Simulation summary

At the r2SCAN with spin-orbit coupling level, cubic B6 Ra1 in Pm-3m shows an E_inv (r2SCAN, negative for inverted bands) of 0.36 eV.